First-principles data

| Crystal | Symmetry | Case | Theory | Result |
|---|---|---|---|---|
| K2AgBi | Cmcm | - | r2SCAN+rVV10 | K-projected mean phonon frequency 98 cm⁻¹; Ag-projected mean phonon frequency 77 cm⁻¹; Bi-projected mean phonon frequency 69 cm⁻¹ |
| chalcopyrite ZnSiAs$_{2}$ | - | Cr on the Zn site, in the growth limit that most favours this defect | r2SCAN with HSE06 band edges | formation energy (E$_{F}$ = E$_{g}$/2) 1.08 eV |
| tantalum nickel telluride (TaNiTe$_{5}$) | No. 63 | - | r2SCAN+rVV10 | ρ × λ (worst axis) 119 ×10⁻¹⁶ Ω m² |
| W3Mn3C | Fd-3m | - | r2SCAN + SOC | W orbital moment for magnetization along the a axis -0.004 μ_B |